Computed values

Compound & Symmetry & Method & Result & measured \\
\hline
AsCuSe & Pbcn & r²SCAN & ΔE_hull 0.0 meV/atom; crystal binding energy relative to isolated atoms 3.27 eV atom⁻¹; D_calc 5.62 g/cm3 & density = 5.5 g/cm³ (single crystal, measured density) \\
Al₂Ba₅S₈ & Cmce & r2SCAN+rVV10 & ΔE_hull 0.0 meV/atom; crystal binding energy relative to isolated atoms 5.04 eV atom⁻¹; D_calc 4.13 g/cm3 & - \\
Br₂CeCl₄U & Pm & r2SCAN+U & ΔE_hull 0.0 meV/atom; D_calc 5.06 g/cm3 & - \\
At₆Li₅Na & C2/m & r2SCAN+rVV10 & ΔE_hull 5 meV/atom; D_calc 6.00 g/cm3; formation energy with SOC -1.044 eV atom⁻¹ & - \\
Na₃Rh₃S₈Ti & R3̄m & r²SCAN & ΔE_hull 35 meV/atom; crystal binding energy relative to isolated atoms 4.22 eV atom⁻¹; D_calc 4.01 g/cm3 & - \\
CrCs₂F₆I & I4/mmm & r2SCAN+U & ΔE_hull 119 meV/atom; D_calc 4.38 g/cm3; formation energy with SOC -2.591 eV atom⁻¹ & - \\
B₂LiO₆P & C2/c & r²SCAN & ΔE_hull 45 meV/atom; crystal binding energy relative to isolated atoms 5.93 eV atom⁻¹; D_calc 2.94 g/cm3 & - \\
Li4FeWTe2O12 & P1 & r2SCAN+U & ΔE_hull 66 meV/atom; D_calc 5.89 g/cm3 & - \\
CaSiSr & F4̄3m & r²SCAN & ΔE_hull 62 meV/atom; crystal binding energy relative to isolated atoms 3.33 eV atom⁻¹; D_calc 2.55 g/cm3 & - \\
Fe(H₂PO₄)₂·2H₂O & P2₁/c & r2SCAN+U+rVV10 & ΔE_hull 0.0 meV/atom; D_calc 2.53 g/cm3 & - \\
Cs₂Li₂PuS₄ & C2/m & r2SCAN+rVV10 & ΔE_hull 0.0 meV/atom; crystal binding energy relative to isolated atoms 3.99 eV atom⁻¹; D_calc 4.68 g/cm3; formation energy with SOC -1.690 eV atom⁻¹ & - \\
As₄Ba₃ & Fdd2 & r2SCAN+rVV10 & ΔE_hull 0.0 meV/atom; crystal binding energy relative to isolated atoms 3.92 eV atom⁻¹; D_calc 5.16 g/cm3 & - \\
Na2(OH)Cl & P21/m & r²SCAN & ΔE_hull 2 meV/atom; crystal binding energy relative to isolated atoms 3.43 eV atom⁻¹; D_calc 2.17 g/cm3 & - \\
Ag₂Cs₂I₆Sr & C2/m & r2SCAN+rVV10 & ΔE_hull 64 meV/atom; crystal binding energy relative to isolated atoms 2.92 eV atom⁻¹; D_calc 4.45 g/cm3; formation energy with SOC -1.220 eV atom⁻¹ & - \\
F₆K₅Tl & C2/m & r²SCAN & ΔE_hull 9 meV/atom; crystal binding energy relative to isolated atoms 3.71 eV atom⁻¹; D_calc 3.69 g/cm3; formation energy with SOC -2.730 eV atom⁻¹ & - \\
Br₆RbTiTl₂ & P1̄ & r2SCAN+U+rVV10 & ΔE_hull 41 meV/atom; D_calc 4.88 g/cm3; formation energy with SOC -1.296 eV atom⁻¹ & - \\
CaRbS₄V & P2₁/m & r2SCAN+rVV10 & ΔE_hull 4 meV/atom; crystal binding energy relative to isolated atoms 4.45 eV atom⁻¹; D_calc 2.78 g/cm3 & - \\
Cs2PaI2Cl4 & I4/mmm & r2SCAN+rVV10 & ΔE_hull 19 meV/atom; crystal binding energy relative to isolated atoms 3.95 eV atom⁻¹; D_calc 4.35 g/cm3; formation energy with SOC -2.103 eV atom⁻¹ & - \\
CeCl₆RbTl₂ & P2₁/c & r2SCAN+U & ΔE_hull 31 meV/atom; D_calc 4.09 g/cm3 & - \\
CoMoO₈Pa₂ & I4̄ & r2SCAN+U & ΔE_hull 15 meV/atom; D_calc 8.58 g/cm3; formation energy with SOC -3.025 eV atom⁻¹ & - \\
MnPd3O6 & Cmmm & r2SCAN+U & ΔE_hull 13 meV/atom; D_calc 6.99 g/cm3 & - \\
I₈RbTl₂U & P1̄ & r2SCAN+U & ΔE_hull 83 meV/atom; D_calc 5.05 g/cm3 & - \\
Ba₄Br₂NRh & P2/m & r2SCAN+rVV10 & ΔE_hull 10 meV/atom; crystal binding energy relative to isolated atoms 4.10 eV atom⁻¹; D_calc 5.46 g/cm3 & - \\
C6H8N2O4 & P21/c & r2SCAN+rVV10 & ΔE_hull 540 meV/atom; crystal binding energy relative to isolated atoms 4.44 eV atom⁻¹; D_calc 1.54 g/cm3 & - \\